First-principles data

Within DFT-r2SCAN, Ag1 Al4 Ir1 Sr2 in Amm2 is found to have a 44 component of the elastic stiffness tensor in Voigt notation of 22.6 GPa, a 55 component of the elastic stiffness tensor in Voigt notation of 26.8 GPa and a 66 component of the elastic stiffness tensor in Voigt notation of 60.0 GPa.
Within r2SCAN with spin–orbit coupling, free carriers (electrons) in O4 Se1 Te1 in Cc is found to have a peak relaxation-time-normalized power factor at 300 K of 17 ×10¹⁰ W/(m K² s), a peak relaxation-time-normalized power factor at 600 K of 37 ×10¹⁰ W/(m K² s) and a peak relaxation-time-normalized power factor at 900 K of 54 ×10¹⁰ W/(m K² s).
Within DFT-r2SCAN, Cu3 Sc1 Y1 in Cmcm is found to have a formation energy of -0.2 eV per atom.
Zr2RuPdSb2 in I-42d was studied in HSE06 with spin–orbit coupling, where its thermopower of the undoped material at 600 K assuming DOS-proportional scattering equals -114 uV/K and its thermopower of the undoped material at 900 K assuming DOS-proportional scattering equals -241 uV/K.
Within DFT-r2SCAN, Ag3 Au1 Ca2 in Cm is found to have a shear modulus G of 17.1 GPa, an E of 46.9 GPa, a Poisson ratio of 0.37, a crystal density of 7.30 g/cm3, a bulk modulus (K) of 59.4 GPa and a universal elastic anisotropy (AU) of 0.98.
Within DFT-r2SCAN, Fe2 Mn1 Se4 in C2/m is found to have a number of 3d electrons per manganese atom in filled states of 5.4, an EF-referenced center of mass of the occupied Mn 3d partial DOS of -3.35 eV, a number of 3d electrons per iron atom in filled states of 6.3, an EF-referenced center of mass of the occupied Fe 3d partial DOS of -4.11 eV, a number of 4p electrons per selenium atom in filled states of 4.7 and an EF-referenced center of mass of the occupied Se 4p partial DOS of -3.35 eV.
O4 Pd1 S1 in C2/c was studied in DFT-r2SCAN, where its shear modulus G equals 13 GPa and its E equals 32 GPa.
Within DFT-r2SCAN, As2 Ba1 Ni2 in C2/c is found to have an imaginary part of the interband dielectric function at 3 eV of 6.7 and an imaginary part of the interband dielectric function at 5 eV of 6.5.
Within DFT-PBEsol, lanthanum-site neodymium in Ba1 La2 O4 in Fd-3m (substitution level 1/8) is found to have a substitutional energy of 0.2 eV.
Li1 Mg1 Pt3 Si1 in R3m was studied in PET-OMAD-S (machine-learned potential) (remark: without LO-TO splitting), where its ω_max(Γ) equals 396 cm⁻¹.
Within DFT-PBEsol, Ta2O5 in C2/m (at 3 GPa) is found to have a strong-absorption onset (α = 10 μm⁻¹) of 3.178 eV, a power reflection coefficient at 589 nm of 19.83 %, a refractive index at a wavelength of 589 nm of 2.605, a k at 589 nm of 0.024, a refractive index at a wavelength of 193 nm of 1.928 and a k at 193 nm of 1.204. Measurements on Ta2O5 (phase not stated) at ambient pressure find a refractive index of 2.24 (single crystal, at 514.5 nm).
Within DFT-r2SCAN, Al1 Fe3 Pd12 in P4/mmm is found to have a net magnetic moment μ of 0.8 μB per atom.